1. Cs2HgOH (space group P21/m): r2SCAN+rVV10 Hg 5d contribution to N(E_F) in states per eV per Hg atom 0.002, O 2p contribution to N(E_F) in states per eV per O atom 0.057, H 1s contribution to N(E_F) in states per eV per H atom 0.055
2. As2 Ca1 Ni1 (space group Cmcm): r2SCAN unscreened plasma frequency 4.48 eV, root mean square (RMS) electron velocity on the Fermi surface 6.49 ×10⁵ m/s, λ × ρ_0 17.2 ×10⁻¹⁶ Ω m², smallest principal plasma frequency 2.62 eV, max. plasma freq. 5.77 eV, ρλ along the most favorable axis 11.8 ×10⁻¹⁶ Ω m²
3. Ba2 Pd1 Pt1 (space group P21/m): r2SCAN theoretical band gap with SOC 0.00 eV
4. Cr1 Ga3 O6 (space group P21/m): r2SCAN+U theoretical density 5.63 g/cm³, energy above the lowest-energy combination of other phases -1 meV per atom